DFT results

When Cd substituting for In (site 4 of 4) in Ca2LaIn9 (space group P4/mmm) (1 in 18) is calculated with vdW-DF-C09, the density of states within about 0.4 eV of the Fermi level is 0.500 states/eV per atom.

We ran LDA on cubic CoRhMnGe (space group F4̄3m, #216) and found that its density of states within about 0.4 eV of the Fermi level is 0.555 states/eV per atom, its spin polarisation near the Fermi level is 3.16 % and its largest spin moment on one atom is 3.230 μB.

We ran PBEsol+U on BaGd2O3 (space group C2/m) and found that its density of states within about 0.4 eV of the Fermi level is 0.350 states/eV per atom and its largest spin moment on one atom is 6.913 μB.

We ran r²SCAN+rVV10 on tetragonal CoRhSrAs₂ (space group I4̄m2, #119) and found that its density of states within about 0.4 eV of the Fermi level is 0.691 states/eV per atom.

We ran HSEsol on orthorhombic Sn₂Au₂CuAg (space group Cmme, #67) and found that its density of states within about 0.4 eV of the Fermi level is 0.273 states/eV per atom.

We ran r²SCAN+rVV10 on a neutral copper-on-nickel antisite defect in orthorhombic Cu₅NiPt₂ (space group Pbam, #55) (supercell of 32 atoms) and found that its density of states within about 0.4 eV of the Fermi level is 0.633 states/eV per atom.

When a neutral Mg-on-Hf antisite in MgHfAl2 (space group P4/mmm) (32-atom cell) is calculated with mBEEF, the density of states within about 0.4 eV of the Fermi level is 0.331 states/eV per atom.

When substitutional iron on the indium site (next to 2 N) in orthorhombic In₅NAs₄ (space group Imm2, #44) (1 of 15 replaced) is calculated with r²SCAN, the density of states within about 0.4 eV of the Fermi level is 0.094 states/eV per atom, the spin polarisation near the Fermi level is -40.42 %, the net spin moment of the cell is 4.951 μB and the largest spin moment on one atom is 3.625 μB.